Task: estimate the r²SCAN result for Tl2CrUS4 (P2/m).
Answer: site moments (Cr) 3.28 μB and site moments (U) 2.09 μB

Q: What does r²SCAN give for Y₂Sc (R3m)?
A: The site moments (Sc) is 0.40 μB.

Q: What does r²SCAN give for Sc₄MgNi (F-43m)?
A: The site moments (Mg) is 0.05 μB.

Q: What does r²SCAN+rVV10 give for KNaPaCl₆ (P-31c)?
A: The site moments (Pa) is 0.93 μB.